Computed values

| Formula | Space group | Case | lab value | Theory | Remark | Result |
|---|---|---|---|---|---|---|
| copper phosphide CuP2 | No. 14 | at 300 K | - | r²SCAN | - | κ_L ∥ a (within one 100 nm grain) 1.9 W/(m K); κ_L along b in a single 100 nm grain 1.8 W/(m K); lattice contribution to the thermal conductivity along c within one grain of size 100 nm 2.0 W/(m K) |
| gold aluminum telluride AuAlTe2 | No. 72 | substitutional antimony on the tellurium site | - | r²SCAN+rVV10 with HSE06 band edges | - | charge-state transition level (+/0) referenced to the VBM 0.14 eV; charge-state transition level (+/0) under the CBM 1.27 eV; charge-state transition level (0/-) referenced to the VBM 0.25 eV; charge-state transition level (0/-) under the CBM 1.15 eV |
| Co2GaAl | P4/mmm | (001) surface, ending in half a plane of GaAl over 2 Co | - | r²SCAN | - | work function φ 4.4 eV |
| Pd2Au2Sn | I4/mmm | on the lattice of Pd2Au2Al | - | HSE06 | - | electronic density of states near the Fermi level (within about 0.2 eV) 0.269 states/eV per atom |
| AgGaS2 | Pna21 | N on S's site, site 4a at 0.06 0.61 0.65, in the growth that favours it most | - | r²SCAN with HSE06 band edges | - | formation energy in the +2 charge state with the Fermi level at the valence band maximum 3.10 eV; formation energy in the +1 charge state with the Fermi level at the valence band maximum 3.36 eV; formation energy in the 0 charge state with the Fermi level at the valence band maximum 2.79 eV; formation energy in the -1 charge state with the Fermi level at the valence band maximum 3.59 eV |
| C10H17Cl4N3V | P-1 | - | - | r²SCAN+rVV10 | - | electron effective mass along a direction 2° from [110] 31 mₑ |
| strontium vanadium oxide SrV2O6 | No. 12 | - | - | r²SCAN | - | m_e* 3.00 mₑ |
| C15 YNi2 | - | - | - | PBEsol+DMFT at 600 K with a fixed double counting | - | smaller of the magnetic-ion shares of the valence and conduction band edge states in DMFT, taken as 0 when no gap exists or a wide band sets it 0.00 % |
| sederholmite (NiSe) | - | - | - | r²SCAN | - | Ni 3d orbital occupancy per atom 8.6; occupied Ni 3d band centre relative to the VBM -2.69 eV; Se 4p orbital occupancy per atom 4.7; occupied Se 4p band centre relative to the VBM -4.07 eV |
| SrAg2SnBr6 | R-3 | - | - | r²SCAN+rVV10 | - | energy above the hull (EAH) 53 meV/atom; cohesive energy 3.16 eV/atom; density 4.79 g cm⁻³; formation enthalpy with spin-orbit coupling -1.091 eV/atom |
| BSe | R3m | sheet, 2 layers | - | rev-vdW-DF2 | - | E_vac − E_VBM 5.6 eV |
| intermetallic HfPd8Al2 | No. 71 | - | - | r²SCAN | - | Al quadrupolar coupling constant C_Q (absolute value) 3.81 MHz; highest-frequency Al NQR line 1.06 MHz |
| silver cadmium aluminum sulfide AgCd2AlS4 | No. 121 | - | - | HSE06 | - | phonon thermal conductivity along a at 300 K from the BTE with HSE06 force constants 2.89 W/(m K); phononic thermal conductivity κ_ph parallel to the crystallographic b axis at 300 K from the BTE at the HSE06 level 2.89 W/(m K); lattice thermal conductivity along the c axis at 300 K (BTE, HSE06) 2.77 W/(m K); phonon MFP at 50% of cumulative κ_L at 300 K from the HSE06 Boltzmann transport equation 117.9 nm; average lattice thermal conductivity without isotope scattering at 300 K from the Boltzmann transport equation using HSE06 2.87 W/(m K); proportion of heat-carrying phonon scattering due to 4-phonon interactions at 300 K (Peierls-Boltzmann equation, HSE06 hybrid functional) 25.0 % |
| titanium nickel palladium arsenide Ti3Ni3PdAs4 | No. 6 | - | - | r²SCAN | - | plasma frequency ω_p 0.94 eV; RMS Fermi velocity 1.85 ×10⁵ m/s; resistivity–mean free path product (ρλ) 108 ×10⁻¹⁶ Ω m²; lowest free-carrier plasma energy 0.75 eV; ω_p,max 1.09 eV; ρ × λ (best axis) 78.8 ×10⁻¹⁶ Ω m² |
| Ti8GeSb2 | No. 12 | - | - | r²SCAN | - | Fermi-level DOS including spin-orbit effects 0.64 per eV per atom |
| Hg7S2Te5 | No. 160 | - | - | PET-MAD-S 1.6 (machine-learned potential) | without LO-TO splitting | highest phonon wavenumber at q = 0 (without LO–TO splitting) 243 1/cm |
| intermetallic Rh3InAl2 | No. 123 | - | - | r²SCAN | - | intensity reflection coefficient at 450 nm 46 %; intensity reflection coefficient at 550 nm 50 %; intensity reflection coefficient at 633 nm 51 %; intensity reflection coefficient at 650 nm 51 % |
| Al2RuO6 | Pnma | - | - | r²SCAN | - | volume 10 Å3/atom |
| antifluorite Mg2C | - | +3% biaxial strain in the (001) plane | - | vdW-DF-cx | - | lowest zone-center optical phonon frequency (negative if imaginary) 334.6 1/cm |
| Ba6Sb2AsS | No. 14 | - | - | r²SCAN+rVV10 | - | net μ_spin (SOC) 0.96 μB per formula unit |
| intermetallic Ba4Zn2Ga | No. 166 | - | - | r²SCAN | - | plasma frequency ω_p 2.24 eV; RMS Fermi velocity 3.05 ×10⁵ m/s; resistivity–mean free path product (ρλ) 32.9 ×10⁻¹⁶ Ω m²; lowest free-carrier plasma energy 2.10 eV; ω_p,max 2.31 eV; ρ × λ (best axis) 30.9 ×10⁻¹⁶ Ω m² |
| Fd-3m YPt2(100) on Pa-3 RuS2(100) | - | - | - | r²SCAN+rVV10 | - | shortest nearest-neighbor distance across the interface 2.33 angstrom; interfacial dipole energy -1.55 eV |
| gupeiite (Fe3Si) | - | - | a = 5.67 Å (gupeiite) | vdW-DF2 | - | unit-cell edge length a 5.710 angstrom |
| LaFeRuGe2 | I-4m2 | - | - | r²SCAN | - | average Bader volume per La atom 21.3 Å^3; average Bader volume per Fe atom 13.4 Å^3; average Bader volume per Ru atom 19.5 Å^3; average Bader volume per Ge atom 19.0 Å^3 |
| Ga2GeTe | I-42d | - | - | DD-r²SCANH with spin-orbit coupling | - | calculated band-gap energy 0.9 eV |
| neodymium sulfide NdS2 | No. 129 | - | - | HSE06 | 4f levels left out | calculated band-gap energy 0.0 eV |
| copper scandium gallium oxide Cu2ScGaO4 | No. 15 | substitutional nitrogen on the oxygen site | - | the study of a defect (r²SCAN, against HSE06's band edges, with one trapped carrier's self-interaction removed) | - | E_form (mid-gap Fermi level, growth conditions favoring the defect) 2.92 eV |
| intermetallic Nb6Mo5Al | No. 71 | - | - | optB88-vdW | - | electronic density of states near the Fermi level (within about 0.4 eV) 0.653 states/eV per atom |
| rubidium niobium oxide Rb3Nb8O12 | No. 139 | - | - | r²SCAN | - | formation energy from the elements -2.3 eV/atom |
| Tl2GeOS2 | P-1 | - | - | r²SCAN+rVV10 | - | electric field gradient V_zz at Ge 9.51 ×10²¹ V/m²; η_Q(Ge) 0.21; Ge quadrupolar coupling constant C_Q (absolute value) 45.1 MHz; highest-frequency Ge NQR line 7.48 MHz; electric field gradient V_zz at O 8.86 ×10²¹ V/m²; η_Q(O) 0.96 |
| potassium mercury palladium bromide KHg2PdBr8 | No. 2 | - | - | r²SCAN+rVV10 | - | nearest-neighbour Pd–Br distance 2.47 angstrom; nearest-neighbour Hg–Br distance 2.65 angstrom; nearest-neighbour K–Br distance 3.31 angstrom |
| Pb0.945Sn0.055S | Fm-3m | random alloy | - | r²SCAN+rVV10 | - | mixing energy 1.0 meV/atom; interaction parameter Ω 0.038 eV per shared site; density 7.45 g cm⁻³; excess volume relative to Vegard's law 0.1 % |